crystal  space group  theory  result
BaZn₃O₄  Cmc2₁  HSEsol  cell volume (32 atoms) 420.5 Å³
NaMn₃Se₆  P3̄m1  r²SCAN+rVV10  unit cell volume 207.0 Å³; number of formula units Z 1
AlB₂P₂As  I4̄m2  SCAN  cell volume (12 atoms) 180.5 Å³; volume per atom 15.04 Å³
InSc₂BN₄  Cm  MACE-MPA-0 (machine-learned potential)  cell volume V 200.5 Å³; number of atoms in the cell 16
ZrCo₂Si₂  I4/mmm  DFT-r2SCAN  cell volume 132.6 Å³; number of formula units Z 2
WMoB₂  I4̄m2  DFT-PBEsol  unit cell volume 163.7 Å³; number of formula units Z 4; volume per atom 10.23 Å³
ScPtGe₂As₅  P1  r²SCAN+rVV10  unit cell volume 1564 Å³; number of formula units Z 8; volume per atom 21.72 Å³
RuOsPO₅  C2/c  DFT-r2SCAN  unit cell volume 370.7 Å³; number of formula units Z 4; volume per atom 11.58 Å³